Computed values

orthorhombic InGaBiAs [Pmm2, No. 25], 3 + 3 superlattice by PBEsol => density of states within about 0.4 eV of the Fermi level 0.132 states/eV per atom
orthorhombic Mg3Ir2In [Cmmm, No. 65] by r²SCAN => states at the Fermi level 0.28 per eV per atom